Calculated properties

r2SCAN+U gives BaCr2(P2O7)2 (010) in P-1 (terminated by half a plane of Ba, with O beneath) an outer atoms move out from slab middle (Ba) of -0.26 Å. r2SCAN+U gives CoMoF6 (01-12) in R-3 (terminated by half a plane of F, with 2 F and CoMo beneath) an outer atoms move out from slab middle (F) of 0.01 Å. r²SCAN predicts that Sc5SbSe5 (001) in C2/m (terminated by half a plane of Se, with Sc and Se beneath) has an outer atoms move out from slab middle (Se) of -0.01 Å. r²SCAN predicts that TiAuGa2 (111) in P4/mmm (TiAuGa2-terminated, with TiAuGa2 beneath) has an outer atoms move out from slab middle (Au) of 0.12 Å, an outer atoms move out from slab middle (Ga) of 0.18 Å and an outer atoms move out from slab middle (Ti) of -0.18 Å. r²SCAN gives EuCo2As2 (001) in I4/mmm (terminated by half a plane of Eu, with As beneath) an outer atoms move out from slab middle (Eu) of -0.32 Å. r²SCAN predicts that the (10-10) surface of RhPb in P6/mmm (ending in half a plane of RhPb over Pb) has an outer atoms move out from slab middle (Rh) of -0.15 Å and an outer atoms move out from slab middle (Pb) of -0.16 Å. r²SCAN predicts that the (0001) surface of Ba3P6O6N8 in P-3 (ending in half a plane of Ba over Ba and 3 O) has an outer atoms move out from slab middle (Ba) of -0.68 Å. r²SCAN gives LaPt3Ga4 (100) in P4/mmm (terminated by half a plane of Pt2Ga2, with LaPtGa2 beneath) an outer atoms move out from slab middle (Pt) of -0.53 Å and an outer atoms move out from slab middle (Ga) of -0.18 Å. r²SCAN predicts that η2-CuAl (31-3) (Al-terminated, with CuAl beneath) has an outer atoms move out from slab middle (Al) of -0.05 Å. r²SCAN predicts that Pd5AgP (100) in P4/mmm (terminated by half a plane of Pd2Ag, with Pd3P beneath) has an outer atoms move out from slab middle (Pd) of -0.18 Å and an outer atoms move out from slab middle (Ag) of -0.08 Å. r2SCAN+rVV10 gives In3SbS6 (001) in P2_1/m (S-terminated, with In, S and In beneath) an outer atoms move out from slab middle (S) of -0.24 Å. r²SCAN predicts that Cu2HgGeSe2S2 (100) in C2 (terminated by half a plane of Cu, with Se beneath) has an outer atoms move out from slab middle (Cu) of -1.10 Å. r²SCAN predicts that Pd3Zn5 (221) in Cmmm (PdZn-terminated, with PdZn3 beneath) has an outer atoms move out from slab middle (Zn) of 0.04 Å and an outer atoms move out from slab middle (Pd) of -0.20 Å. r²SCAN gives Bi4Ru2O11 (010) in P-1 (BiO-terminated, with O and Bi beneath) an outer atoms move out from slab middle (O) of -0.03 Å and an outer atoms move out from slab middle (Bi) of -0.19 Å. r²SCAN predicts that K2H7P3O9 (001) in P-1 (KO2-terminated, with K beneath) has an outer atoms move out from slab middle (K) of -0.07 Å. r²SCAN predicts that the (131) surface of NiPt5 in Cmmm (ending in NiPt5 over NiPt5) has an outer atoms move out from slab middle (Pt) of -0.01 Å and an outer atoms move out from slab middle (Ni) of -0.03 Å. r²SCAN predicts that ScMgPd2Ga2 (10-10) in P-3m1 (PdGa-terminated, with ScMg beneath) has an outer atoms move out from slab middle (Ga) of -0.03 Å and an outer atoms move out from slab middle (Pd) of -0.12 Å. r²SCAN predicts that ordered GeTe0.2Se0.8 (510) in C2/m (Ge5TeSe4-terminated, with Ge5TeSe4 beneath) has an outer atoms move out from slab middle (Se) of -0.04 Å and an outer atoms move out from slab middle (Te) of 0.23 Å. r²SCAN gives BaInNbO5 (110) in C2/c (O-terminated, with Ba beneath) an outer atoms move out from slab middle (O) of -0.09 Å. r²SCAN predicts that Y4PdAg2Ga (10-11) in R-3m (terminated by half a plane of Pd, with Y beneath) has an outer atoms move out from slab middle (Pd) of -0.47 Å. r²SCAN predicts that Pt5GaP (001) in P4/mmm (terminated by half a plane of P, with 2 Pt beneath) has an outer atoms move out from slab middle (P) of -0.31 Å. r2SCAN+rVV10 gives the (101) surface of Ba2ZnSe3 in Pnma (ending in Ba over 2 Se and Se) an outer atoms move out from slab middle (Ba) of -0.42 Å. r²SCAN predicts that the (010) surface of CaMg2Rh in Pnma (ending in Mg over CaRh) has an outer atoms move out from slab middle (Mg) of -0.05 Å. r²SCAN gives CaS3O10 (010) in P2_1/c (terminated by O (out of SO), with O, O, S (out of SO) and SO beneath) an outer atoms move out from slab middle (O) of 0.05 Å. r²SCAN gives TiPd2 (101) in I4/mmm (Pd-terminated, with Ti beneath) an outer atoms move out from slab middle (Pd) of -0.04 Å. r²SCAN gives the (10-11) surface of AuAlS2 in P63/mmc (ending in half a plane of Al over S) an outer atoms move out from slab middle (Al) of -0.96 Å. r²SCAN predicts that the (10-1) surface of Y6P5Se in C2/m (ending in Y6P5Se over Y6P5Se) has an outer atoms move out from slab middle (Y) of -0.12 Å, an outer atoms move out from slab middle (P) of 0.05 Å and an outer atoms move out from slab middle (Se) of 0.15 Å. r²SCAN gives YIr2B2 (010) in Fddd (B-terminated, with YIr2 beneath) an outer atoms move out from slab middle (B) of -0.12 Å. r²SCAN gives Sc4PdPt2 (01-12) in R-3m (terminated by half a plane of Pd, with 2 Sc beneath) an outer atoms move out from slab middle (Pd) of -0.38 Å. r²SCAN gives Na4AuTl (001) in Fmmm (terminated by half a plane of Na, with Tl beneath) an outer atoms move out from slab middle (Na) of -0.16 Å. r2SCAN+U predicts that Co2(SeO3)F2 (010) in Pnma (F-terminated, with Co beneath) has an outer atoms move out from slab middle (F) of 0.16 Å. r²SCAN gives the (10-1) surface of Sr2Cu(BO3)2 in P21/c (ending in O (out of BO) over Sr, B (out of BO) and O) an outer atoms move out from slab middle (O) of -0.69 Å.